DFT results

r2SCAN run on MnAlCr4S8 [F-43m] finished: phonon free energy at 50 K = 46 meV/atom, phonon free energy at 100 K = 44 meV/atom, phonon free energy at 200 K = 32 meV/atom, phonon free energy at 298 K = 12 meV/atom, phonon free energy at 600 K = -93 meV/atom, phonon free energy at 1000 K = -289 meV/atom
r²SCAN+U run on Mg2Mn(PO4)2 [#14] finished: phonon free energy at 50 K = 90 meV/atom, phonon free energy at 100 K = 89 meV/atom, phonon free energy at 200 K = 82 meV/atom, phonon free energy at 298 K = 69 meV/atom, phonon free energy at 600 K = -3 meV/atom, phonon free energy at 1000 K = -150 meV/atom
r2SCAN run on Ba2HfTiO6 [#99] finished: phonon free energy at 50 K = 56 meV/atom, phonon free energy at 100 K = 54 meV/atom, phonon free energy at 200 K = 42 meV/atom, phonon free energy at 298 K = 22 meV/atom, phonon free energy at 600 K = -77 meV/atom, phonon free energy at 1000 K = -266 meV/atom
r2SCAN run on PaPt5 [#216] finished: phonon free energy at 50 K = 18 meV/atom, phonon free energy at 100 K = 10 meV/atom, phonon free energy at 200 K = -20 meV/atom, phonon free energy at 298 K = -62 meV/atom, phonon free energy at 600 K = -235 meV/atom, phonon free energy at 1000 K = -524 meV/atom